At the PBEsol+DMFT level, the (10-11) face of hexagonal iron germanide (FeGe) [P6/mmm] (t_film = 7.7 Å) shows a Sommerfeld coefficient of 32.38 mJ/(mol K²).